{"compound": "Nd₂RuC₄", "space_group": "Ibam, orthorhombic", "method": "DFT (r2SCAN)", "imaginary part of the interband dielectric function averaged over 800–2500 nm": 18.0, "volume-normalized absorption cross-section of a small spherical particle in water, averaged over λ = 700–1350 nm [μm² per μm³]": 5.82, "volume-normalized absorption cross-section of a small spherical particle in water, averaged over λ = 400–700 nm [μm² per μm³]": 14.8}
{"compound": "U₂Cr₂C₃", "space_group": "C2/m, monoclinic", "method": "DFT (r2SCAN)", "imaginary part of the interband dielectric function averaged over 800–2500 nm": 53.3, "volume-normalized absorption cross-section of a small spherical particle in water, averaged over λ = 700–1350 nm [μm² per μm³]": 4.1, "volume-normalized absorption cross-section of a small spherical particle in water, averaged over λ = 400–700 nm [μm² per μm³]": 12.4}